Calculated properties

* Pb3HfZr2O9 in Cmmm: DFT-PBE unit cell volume (Z = 2) 437.7 Å³
* MgCd2Hg2S5 in R3m: PET-OMat-S (machine-learned potential) unit cell volume (hexagonal axes, 30 atoms) 775.2 Å³
* L12 Pt3In in Pm-3m: MACE-MPA-0 (machine-learned potential) unit cell volume 66.74 Å³, number of atoms in the cell 4
* YLuSi2O7 in C2: DFT-PBE unit cell volume (22 atoms) 289.5 Å³, volume per atom 13.16 Å³
* GaAl2Si2As3 in R3m: r²SCAN+rVV10 unit cell volume (hexagonal axes) 528.0 Å³, number of atoms in the cell 24
* TaW3 in Pm-3m: DFT-PBEsol unit cell volume (4 atoms) 66.04 Å³
* SrCu2In3 in P6/mmm: DFT-r2SCAN unit cell volume (Z = 3) 394.0 Å³, volume per atom 21.89 Å³
* Sc2FeAg in P4/mmm: DFT-PBEsol unit cell volume (Z = 1) 67.51 Å³, volume per atom 16.88 Å³
* MgI2 in R-3m: DFT (LDA) unit cell volume (hexagonal axes, Z = 3) 291.3 Å³, volume per atom 32.37 Å³
* ZnMn3(P2O7)2 in P21/c: r²SCAN+U unit cell volume (44 atoms) 496.3 Å³, volume per atom 11.28 Å³
* Mn2IrO6 in Pnnm: r²SCAN+U unit cell volume (Z = 2) 179.5 Å³
* Mg5Cu3Sb5 in P3m1: DFT-r2SCAN unit cell volume 287.6 Å³, number of atoms in the cell 13
* Nb4FeBi2 in I4/mcm: DFT-r2SCAN unit cell volume (28 atoms) 565.3 Å³, volume per atom 20.19 Å³
* ordered AlP0.5Sb0.5 in P3m1: DFT-PBE unit cell volume (4 atoms) 100.7 Å³
* Li2BaSrF6 in P4/mmm: PET-MAD-S 1.6 (machine-learned potential) unit cell volume 118.8 Å³, number of formula units Z 1
* MgGeN2 in R-3m: PET-MAD-S 1.6 (machine-learned potential) unit cell volume (hexagonal axes, 12 atoms) 112.2 Å³, volume per atom 9.354 Å³